Simulation summary

| formula | symmetry | method | result |
|---|---|---|---|
| InGaZnO4 | Imma | MACE-MPA-0+D3(BJ) (machine-learned potential) | unit-cell volume 330.0 Å³; number of formula units Z 4 |
| Sn2CSi5 | P-42m | TPSS | conventional cell volume (8 atoms) 163.3 Å³ |
| wurtzite GaAs | - | PBEsol+D3(BJ) | unit cell volume 89.49 Å³; number of formula units Z 2 |
| YScZrO5 | Cmc21 | DFT (r2SCAN) | volume of the unit cell 465.6 Å³; number of atoms in the cell 32 |
| Zn2MnSnO6 | R-3m | r2SCAN+U+rVV10 | cell volume V (hexagonal axes) 348.0 Å³; number of atoms in the cell 30 |
| ScInSiGeO7 | P1 | MACE-MPA-0 (machine-learned potential) | conventional cell volume (Z = 1) 139.4 Å³; volume per atom 12.68 Å³ |
| In5SbSe2Te7 | P3m1 | r2SCAN+D3(BJ) | unit cell volume 452.8 Å³; number of atoms in the cell 15 |
| LiPb2O6I | Fm-3m | DFT (PBE) | unit cell volume 528.9 Å³; number of formula units Z 4 |
| Hg3S2Se | Cmc21 | Stillinger-Weber (force field) | conventional cell volume 626.0 Å³; number of formula units Z 4; volume per atom 26.08 Å³ |
| Ni2PtGa3 | Cmmm | DFT (PBEsol) | unit cell volume 180.0 Å³; number of formula units Z 2 |
| ErCuGe | P63mc | DFT (PBEsol) | cell volume V 109.4 Å³; number of formula units Z 2; volume per atom 18.23 Å³ |
| Ru5Al | P-6m2 | OFR2 | unit-cell volume 80.83 Å³; number of formula units Z 1 |
| Ta2VC2Si | I4mm | DFT (PBEsol) | volume of the conventional unit cell (12 atoms) 156.1 Å³ |
| Al8Si | I4/mmm | DFT (r2SCAN) | unit-cell volume 281.5 Å³; number of formula units Z 2 |
| Lu2SnGeO7 | Imma | DFT (PBEsol) | unit cell volume (Z = 4) 510.6 Å³ |
| CuAl | P21/m | DFT (r2SCAN) | conventional cell volume 108.4 Å³; number of atoms in the cell 8 |